First-principles data

crystal & space group & case & method & minimum Zn–Zn separation [Å] \\
\hline
Ga$_{3}$Al$_{10}$Zn$_{2}$P$_{6}$As$_{9}$ & P1, triclinic & close dopant pair & r²SCAN & 3.734 \\